| crystal | symmetry | functional | remark | highest Γ-point phonon frequency [cm-1] |
|---|---|---|---|---|
| tetragonal CuTi3Zn2 | P4/mmm, No. 123 | DFT (r2SCAN) | without LO-TO splitting | 253 |
| tetragonal F13KSb4 | I-4, No. 82 | DFT (r2SCAN) | without LO-TO splitting | 577 |